First-principles data

formula  symmetry  functional  remark  result
Te-I  -  CHGNet 0.3.0 (machine-learned potential)  doubtful: it relaxed to a cell whose proportions differ from the given one's by over 8%  volume of the unit cell 114.8 Å³; number of atoms in the cell 3
AgCu5  R32  DFT-PBEsol  -  unit cell volume (hexagonal axes) 221.1 Å³; number of atoms in the cell 18
hexagonal WN  P63mc  PET-OMAD-S (machine-learned potential)  -  conventional cell volume (4 atoms) 45.97 Å³
cubic MnMo2Ti  F-43m  DFT-PBEsol  -  volume of the unit cell 224.3 Å³; number of atoms in the cell 16
orthorhombic Al5Mo3Ti2  Cmmm  DFT (r2SCAN)  -  volume of the unit cell 309.0 Å³; number of formula units Z 2
monoclinic ZnAl2Mg2S6  C2/m  DFT-PBEsol  -  unit cell volume (22 atoms) 386.0 Å³
orthorhombic Ni4Co  Immm  hybrid DFT (HSE06)  -  volume of the unit cell 114.4 Å³; number of formula units Z 2
HfGe2O6  P42/mnm  r2SCAN+rVV10  -  unit cell volume (Z = 2) 185.8 Å³; volume per atom 10.32 Å³
B1 YP  -  DFT (r2SCAN)  -  cell volume (8 atoms) 183.4 Å³
Co3Pt2Pd2  I4/mmm  DFT-PBE  -  unit cell volume (14 atoms) 190.5 Å³
triclinic AlNi2SiGe2  P1  DFT-PBEsol  -  unit-cell volume (12 atoms) 165.0 Å³
Y2CuGa  Fm-3m  DFT (r2SCAN)  -  conventional cell volume 351.8 Å³; number of atoms in the cell 16
cubic Pd4Cu3YO12  Im-3  r2SCAN+U  -  unit cell volume (40 atoms) 420.4 Å³; volume per atom 10.51 Å³
RuCo  Cmmm  DFT-PBE  -  unit cell volume (4 atoms) 51.67 Å³
tetragonal CdCu2GeO4  I-42m  DFT-PBEsol  -  unit-cell volume (Z = 2) 201.0 Å³
triclinic Ga4TeSe5  P1  PET-OMat-S (machine-learned potential)  -  cell volume 272.4 Å³; number of formula units Z 1
tetragonal Mn3N  I4/mmm  DFT (r2SCAN)  -  cell volume V (Z = 6) 290.6 Å³
orthorhombic CdP2  -  DFT (r2SCAN)  -  unit-cell volume 280.2 Å³; number of atoms in the cell 12; volume per atom 23.35 Å³
Nb4FeSi  P4/mcc  DFT (r2SCAN)  -  cell volume V (12 atoms) 194.2 Å³
monoclinic SnBaS2  P21/c  optB88-vdW  -  cell volume V 470.1 Å³; number of atoms in the cell 16; volume per atom 29.38 Å³
Ca4MgSe5  R-3m  SevenNet-l3i5 (machine-learned potential)  -  unit cell volume (hexagonal axes) 761.6 Å³; number of formula units Z 3
rhombohedral NiCu3TeSe3  R3m  AM05  -  conventional cell volume (hexagonal axes, Z = 3) 483.4 Å³
gray tin (Sn)  -  PBEsol+D3(BJ)  -  cell volume V 270.5 Å³; number of atoms in the cell 8
BiRhF6  R-3  MS-PBEl  -  unit cell volume (hexagonal axes, 24 atoms) 395.0 Å³
tetragonal In2K3Br5  I4/mmm  DFT-PBEsol  -  unit cell volume (Z = 2) 692.9 Å³
monoclinic PbIn2GeI4Br2  Cm  DFT-PBEsol  -  unit cell volume (Z = 2) 735.0 Å³
Ba2MgCd3Ge4  C222  r2SCAN+SOC  -  unit cell volume (20 atoms) 498.4 Å³
rhombohedral GeBiTe3  R-3  HSE06+D3(BJ)  -  unit cell volume (hexagonal axes, 30 atoms) 936.4 Å³
monoclinic Ag2MgGeSe4  C2  DFT-PBEsol  -  cell volume 403.9 Å³; number of formula units Z 2
HgPb4S3Se2  I4/mmm  LAK  -  unit cell volume (Z = 2) 587.5 Å³
scheelite-type RbTcO4  I41/a  DFT (r2SCAN)  -  cell volume (Z = 4) 448.6 Å³
monoclinic Pt2ZrSSe5  Cm  r2SCAN+rVV10  -  unit-cell volume 402.3 Å³; number of formula units Z 2; volume per atom 22.35 Å³